DFT results

With r²SCAN, we obtain for Be2Am2SiO7 (P-421m) a unit cell volume (24 atoms) of 270.5 Å³.
With BLYP, we obtain for Ti2PtAl3 (P3m1) a unit cell volume of 103.3 Å³ and a number of atoms in the cell of 6.
Calculations on AuN2Te (No. 2) with HSE06+D3(BJ) yield a unit cell volume of 204.4 Å³ and a number of formula units Z of 2.
With vdW-DF3-opt1, we obtain for CrB-type GeY a unit cell volume of 176.6 Å³, a number of formula units Z of 4 and a volume per atom of 22.08 Å³.
With r²SCAN, we obtain for tetragonal CrLuO<sub>4</sub> (I4<sub>1</sub>/amd, no. 141) a unit cell volume of 302.4 Å³, a number of formula units Z of 4 and a volume per atom of 12.60 Å³.
Calculations on tetragonal Au<sub>3</sub>CuLi<sub>16</sub> (I4/m, no. 87) with GGA-PBEsol yield a unit cell volume of 624.3 Å³ and a number of atoms in the cell of 40.
Calculations on wurtzite ZnSe (P63mc) with PW91 yield a unit cell volume (Z = 2) of 96.50 Å³ and a volume per atom of 24.13 Å³.
With LDA, we obtain for BNO4 (I-4) a unit cell volume of 92.91 Å³, a number of formula units Z of 2 and a volume per atom of 7.743 Å³.
Calculations on CoTiNi2Ge4 (Pm) with GGA-PBE yield a unit cell volume (8 atoms) of 118.4 Å³.
Calculations on chalcopyrite silver gallium telluride with r2SCAN+rVV10 yield a unit cell volume (16 atoms) of 482.2 Å³.
Calculations on tetragonal SiSnTe (P4/nmm, no. 129) with rev-vdW-DF2 yield a unit cell volume (6 atoms) of 159.1 Å³.
Calculations on rhombohedral P<sub>2</sub>Sn<sub>2</sub>Sr (R-3m, no. 166) with HSE yield a unit cell volume (hexagonal axes, 15 atoms) of 391.1 Å³ and a volume per atom of 26.07 Å³.
Calculations on monoclinic BiS<sub>2</sub> (bismuth disulfide) (C2/m, no. 12) with r2SCAN+rVV10 yield a unit cell volume of 576.7 Å³ and a number of atoms in the cell of 24.
With GGA-PBEsol, we obtain for orthorhombic N<sub>2</sub>ScV<sub>2</sub> (Immm, no. 71) a unit cell volume of 111.7 Å³ and a number of atoms in the cell of 10.
With r²SCAN, we obtain for orthorhombic Cr<sub>2</sub>Ge (Pnma, no. 62) a unit cell volume (12 atoms) of 175.4 Å³.
Calculations on monoclinic ordered Mo<sub>0.5</sub>W<sub>0.5</sub>Pt<sub>5</sub> (C2/m, no. 12) with vdW-DF2 yield a unit cell volume of 412.3 Å³ and a number of atoms in the cell of 24.